First-principles data

At the r2SCAN+rVV10 level, In2 P1 Sb1 in I-42d shows a unit-cell volume of 475.7 Å³ and a number of atoms in the cell of 16.
At the DFT (PBEsol) level, Mn3 Sn2 V3 in P-6m2 shows a unit-cell volume (Z = 1) of 112.6 Å³.
At the hybrid DFT (HSE06) level, B1 Bi3 O9 Te1 in P6_3 shows a unit-cell volume of 398.2 Å³ and a number of atoms in the cell of 28.
At the DFT (r2SCAN) level, Hf1 O5 Pb1 Si1 in C2/c shows a unit-cell volume of 434.0 Å³ and a number of atoms in the cell of 32.
According to r2SCAN+rVV10, CdAl2Te4 in Pc has a unit-cell volume of 451.6 Å³, a number of formula units Z of 2 and a volume per atom of 32.26 Å³.
According to mBEEF, Ge1 S3 Sr1 in Pm-3m has a unit-cell volume of 110.6 Å³, a number of formula units Z of 1 and a volume per atom of 22.12 Å³.
At the DFT (r2SCAN) level, Ga1 Hf1 Zn1 in P-6m2 shows a unit-cell volume (3 atoms) of 49.71 Å³.
According to DFT (r2SCAN), CaCu2Al2 in I4/mmm has a unit-cell volume of 176.9 Å³, a number of atoms in the cell of 10 and a volume per atom of 17.69 Å³.
At the rigid-ion Morse (force field) level, wurtzite MgO in P63mc shows a unit-cell volume (4 atoms) of 48.24 Å³ and a volume per atom of 12.06 Å³.
At the DFT (r2SCAN) level, Ac1 Ca1 O6 Re1 in P312 shows a unit-cell volume of 137.6 Å³ and a number of atoms in the cell of 9.
At the DFT (r2SCAN) level, potarite (PdHg) in P4/mmm shows a unit-cell volume (Z = 1) of 35.06 Å³.
At the MACE-MPA-0 (machine-learned potential) level, Mg1 Na1 P1 in Cmc2_1 shows a unit-cell volume of 298.6 Å³ and a number of atoms in the cell of 12.